Simulation summary

- LaSnS (P4/nmm): HSE06 computed E_gap 0.00 eV
- aluminum phosphate (Cmmm): DD-RSH-CAM computed E_gap 7.22 eV; vs lab value: AlPO4 (phase not stated): optical gap = 8.1 eV
- Ba2V2Te2O11 (P21/m): PBE0 computed E_gap 5.43 eV
- MgCa2F6 (P-31m), under uniaxial strain of -1.5% in the [0001] direction: HSE06 computed E_gap 9.01 eV
- WTeO6 (P21/c): r2SCAN computed E_gap 2.37 eV
- NbIr2Fe (Cmcm): PBEsol+DMFT computed E_gap 0.00 eV
- β-gallium oxide (C2/m), under uniaxial strain of -1.6% in the [100] direction: PBEsol computed E_gap 2.26 eV; vs lab value: unstrained Ga2O3 (C2/m): band gap = 4.9 eV (bulk)
- BaTa4C6 (P4/mmm), uniaxial ε_[110] = +2%, ε_⊥ = 0: r2SCAN+rVV10 computed E_gap 0.00 eV